Task: estimate the r2SCAN with HSE06 band edges result for N on O's site in NbO(AsO4) in P4/n (site 8g at 0.05 0.7 0.77) (remark: further charges may be stable).
Answer: free-to-bound emission linewidth at room temperature (electron capture in charge state 0) 0.71 eV

Task: estimate the r2SCAN with HSE06 band edges result for silicon-site phosphorus (PSi) in CNAS (Ca$_{3}$Al$_{3}$NbSi$_{2}$O$_{14}$).
Answer: emission FWHM at room temperature for hole capture in charge state 0 0.75 eV

Q: What does r2SCAN with HSE06 band edges give for nitrogen-site carbon (CN) in ScAlN$_{2}$ in Pmc2$_{1}$, No. 26 (site 2a: 0 0.18 0.56)?
A: The free-to-bound emission linewidth at room temperature (electron capture in charge state 0) is 0.52 eV.

Q: What does r2SCAN with HSE06 band edges give for chlorine-site sulfur (SCl) in cubic antiperovskite Na$_{3}$OCl (remark: further charges may be stable)?
A: The free-to-bound emission linewidth at room temperature (electron capture in charge state 0) is 0.58 eV.

Task: estimate the r2SCAN with HSE06 band edges result for antisite gallium on the niobium sublattice (GaNb) in Ba$_{2}$GaNbO$_{6}$ in Fm-3m, No. 225.
Answer: free-to-bound emission linewidth at room temperature (electron capture in charge state -1) 0.56 eV

Task: estimate the r2SCAN with HSE06 band edges result for antisite sulfur on the zinc sublattice (SZn) in Hg$_{2}$ZnS$_{3}$ in Cmc2$_{1}$, No. 36 (remark: further charges may be stable).
Answer: free-to-bound emission linewidth at room temperature (electron capture in charge state +2) 0.36 eV

Task: estimate the r2SCAN with HSE06 band edges result for S on F's site in SbO2F in Cc (remark: further charges may be stable).
Answer: emission FWHM at room temperature for hole capture in charge state -1 0.59 eV

Task: estimate the r2SCAN with HSE06 band edges result for tungsten-site niobium (NbW) in Sr$_{3}$WO$_{6}$ in R-3, No. 148 (3b site (0, 0, 0.5)).
Answer: free-to-bound emission linewidth at room temperature (electron capture in charge state 0) 0.69 eV

Task: estimate the r2SCAN with HSE06 band edges result for S vacancy in chalcopyrite CuAlS2 in I-42d.
Answer: emission FWHM at room temperature for hole capture in charge state -1 0.32 eV

Task: estimate the r2SCAN with HSE06 band edges result for Li on Zn's site in ZnAl2GeN4 in I-42m (remark: further charges may be stable).
Answer: free-to-bound emission linewidth at room temperature (electron capture in charge state 0) 0.57 eV

Q: What does r2SCAN+rVV10 with HSE06 band edges give for F on Se's site in As2Se3 in C2/m (site 4i at 0.27 0 0.33)?
A: The free-to-bound emission linewidth at room temperature (electron capture in charge state 0) is 0.36 eV.

Task: estimate the r2SCAN+rVV10 with HSE06 band edges result for antisite selenium on the zinc sublattice (SeZn) in CdZn$_{3}$Se$_{4}$ in Amm2, No. 38 (Wyckoff 4e, x = 0.5, y = 0.25, z = 0.25) (remark: further charges may be stable).
Answer: emission FWHM at room temperature for hole capture in charge state -2 0.34 eV

Task: estimate the r2SCAN with HSE06 band edges result for a copper interstitial (Cu$_\text{i}$) in Sr(NO$_{3}$)$_{2}$ in Pa-3, No. 205 (remark: further charges may be stable).
Answer: emission FWHM at room temperature for hole capture in charge state 0 0.67 eV

Q: What does r2SCAN with HSE06 band edges give for niobium-site titanium (TiNb) in m-LaNbO$_{4}$?
A: The free-to-bound emission linewidth at room temperature (electron capture in charge state 0) is 0.65 eV.

Q: What does r2SCAN with HSE06 band edges give for Li on Mg's site in Mg2NF in I41/amd (remark: further charges may be stable)?
A: The free-to-bound emission linewidth at room temperature (electron capture in charge state 0) is 0.62 eV.

Task: estimate the r2SCAN with HSE06 band edges result for a fluorine monovacancy (VF) in LiCaTmF$_{6}$ in P4$_{2}$nm, No. 102 (4c site (0.2, 0.2, 0.51)) (remark: further charges may be stable).
Answer: emission FWHM at room temperature for hole capture in charge state 0 0.83 eV

Task: estimate the r2SCAN with HSE06 band edges result for O vacancy in CdGaON in Pca21 (remark: further charges may be stable).
Answer: emission FWHM at room temperature for hole capture in charge state 0 0.36 eV

Task: estimate the r2SCAN+rVV10 with HSE06 band edges result for hafnium-site niobium (NbHf) in HfI$_{4}$ in C2/c, No. 15 (remark: further charges may be stable).
Answer: free-to-bound emission linewidth at room temperature (electron capture in charge state +1) 0.24 eV

Task: estimate the DD-RSH-CAM result for vanadium-site molybdenum (Mo$_\text{V}$) in triclinic Mg$_{2}$V$_{2}$O$_{7}$ (Wyckoff position 2i (0.46, 0.15, 0.36)) (remark: further charges may be stable).
Answer: free-to-bound emission linewidth at room temperature (electron capture in charge state +1) 0.86 eV

Task: estimate the r2SCAN with HSE06 band edges result for antisite oxygen on the sulfur sublattice (OS) in Na$_{2}$Ba$_{2}$UO$_{2}$S$_{4}$ in P-1, No. 2 (Wyckoff position 2i (0.1, 0.2, 0.62)).
Answer: free-to-bound emission linewidth at room temperature (electron capture in charge state +1) 0.47 eV

Task: estimate the r2SCAN with HSE06 band edges result for La vacancy in La3CoWO6S3 in P63/m (remark: further charges may be stable).
Answer: free-to-bound emission linewidth at room temperature (electron capture in charge state -2) 0.36 eV

Task: estimate the DFT-HSE06 result for oxygen-site nitrogen (NO) in Sn$_{3}$O$_{4}$ in P2$_{1}$/c, No. 14 (Wyckoff 4e, x = 0.1, y = 0.2, z = 0.72) (remark: further charges may be stable).
Answer: free-to-bound emission linewidth at room temperature (electron capture in charge state 0) 0.55 eV

Q: What does r2SCAN with HSE06 band edges give for hafnium-site manganese (MnHf) in orthorhombic perovskite CaHfS$_{3}$ (remark: further charges may be stable)?
A: The free-to-bound emission linewidth at room temperature (electron capture in charge state -1) is 0.41 eV.

Q: What does r2SCAN with HSE06 band edges give for W on Sb's site in Li3Zn2SbO6 in C2/m?
A: The emission FWHM at room temperature for hole capture in charge state 0 is 0.72 eV.